DFT results

Within r²SCAN, VCu₃O₆ (No. 36) is found to have a mean phonon frequency ⟨ω⟩ for Cu atoms of 217 cm^-1, a mean phonon frequency ⟨ω⟩ for V atoms of 405 cm^-1 and a mean phonon frequency ⟨ω⟩ for O atoms of 441 cm^-1.